{"formula": "trigonal K₂RhAgH₆", "sg": "P3̄m1, No. 164", "xc": "r²SCAN", "hole mass (in the ab plane) [m_e]": 4.0, "hole mass (along c) [m_e]": 0.76}
{"formula": "triclinic C₁₄H₂₂CoN₄O₁₀", "sg": "P1̄, No. 2", "xc": "r²SCAN+rVV10", "hole mass (at 17° from the normal to the ab plane) [m_e]": 10, "hole mass (along a) [m_e]": 49}
{"formula": "trigonal BaZr(PO₄)₂", "sg": "P3̄, No. 147", "xc": "r²SCAN", "hole mass (in the ab plane) [m_e]": 5.3, "hole mass (along c) [m_e]": 12}
{"formula": "monoclinic RuOsSb₄", "sg": "P2/m, No. 10", "xc": "r²SCAN", "hole mass (at 17° from [10−1]) [m_e]": 0.34, "hole mass (at 24° from the normal to the bc plane) [m_e]": 0.37, "hole mass (along b) [m_e]": 0.72}
{"formula": "tetragonal K₄Mg₃F₁₀", "sg": "I4/mmm, No. 139", "xc": "r²SCAN", "hole mass (in the ab plane) [m_e]": 8.2, "hole mass (along c) [m_e]": 9.7}
{"formula": "zeta-vanadium pentoxide", "xc": "r²SCAN", "hole mass (along b) [m_e]": 3.0, "hole mass (along a) [m_e]": 9.4}
{"formula": "tetragonal SrMg₃₀CrO₃₂", "sg": "P4/mmm, No. 123", "xc": "r²SCAN+U", "hole mass (in the ab plane) [m_e]": 29}
{"formula": "triclinic C₈H₆Br₄", "sg": "P1̄, No. 2", "xc": "r²SCAN+rVV10", "hole mass (at 5° from a) [m_e]": 3.0, "hole mass (at 13° from the normal to the ac plane) [m_e]": 17, "hole mass (at 16° from c) [m_e]": 29}